## tetragonal NpPd2Ge2 (I4/mmm, tetragonal)
r2SCAN results
remark: other calculations of this phase find no net moment
magnetic moment: 4.09 μB per formula unit